InSb$_{3}$Se$_{3}$Te$_{3}$ (R3m) / PBE+D3(BJ) / unit cell volume (hexagonal axes, Z = 3) 855.8 Å³
Zn$_{2}$PbBi (Pm) / MACE-MPA-0 (machine-learned potential) (remark: doubtful) / unit-cell volume 96.53 Å³ / number of formula units Z 1
Sc$_{2}$AlO (P6$_{3}$/mmc) / r2SCAN+rVV10 / cell volume 124.8 Å³ / number of atoms in the cell 8
rock-salt LaO (Fm-3m) / r2SCAN / unit-cell volume 136.5 Å³ / number of formula units Z 4
GST124 (R$\bar{3}$m) / PBEsol / unit cell volume (hexagonal axes, 21 atoms) 605.7 Å³
CrNi$_{2}$Al (Pm$\bar{3}$m) / MACE-MPA-0 (machine-learned potential) (remark: not the ground state) / unit-cell volume 195.3 Å³ / number of formula units Z 4 / volume per atom 12.21 Å³
SnGe$_{2}$SiO$_{8}$ (Imm2) / rigid-ion Morse (force field) / conventional cell volume 234.5 Å³ / number of atoms in the cell 24
cadmium diarsenide (I4$_{1}$22) / r2SCAN / cell volume (Z = 4) 305.2 Å³